GGA-PBEsol run on Al3Ga3As4Sb2 (Cm, No. 8) finished: conventional cell volume = 593.7 Å³, number of atoms in the cell = 24, volume per atom = 24.74 Å³
r²SCAN+rVV10 run on CsPCl6 (R-3m) finished: volume of the conventional unit cell (hexagonal axes) = 670.6 Å³, number of formula units Z = 3